CuBSe₂ [Pna2₁] was studied in r²SCAN, where its highest phonon frequency ω_max equals 632 cm^-1, its ω_LO,max at Γ equals 629 cm^-1, its average phonon frequency equals 260 cm^-1, its Debye temperature Θ_D based on the mean phonon frequency ⟨ω⟩ equals 499 K, its width of the largest phonon bandgap equals 216 cm^-1 and its E_ZPE equals 48.3 meV/atom.
Within r²SCAN, LaMgIr₄ [F4̄3m] is found to have a first-neighbor distance r(Ir–Ir) of 2.66 Å, a first-neighbor distance r(La–Ir) of 3.13 Å and a first-neighbor distance r(Mg–Ir) of 3.13 Å.
Sc₃PtGa₂Al₃ [P6̄2m] was studied in r²SCAN+D3(BJ)-ATM (remark: doubtful: it includes the strain energy of another functional's geometry), where its ΔH_f equals -0.95 eV atom⁻¹.
Within r²SCAN+rVV10, AsTeBr [P3m1] is found to have an in-plane (ab) electron effective mass of 0.21 mₑ and an effective electron mass in the c direction of 0.59 mₑ.